Computed values

Q: What does r2SCAN+rVV10 give for C15H16Br2Cl2O4V (P2/c)?
A: The formation energy is -0.33 eV/atom.

Task: estimate the r2SCAN+D4 result for TiO(SeO3) (Pnma).
Answer: formation energy -2.08 eV/atom